Calculated properties

Within r²SCAN+U, BaSm2CoO5 in Immm, orthorhombic is found to have a cell volume of 262.1 Å³ and a number of formula units Z of 2.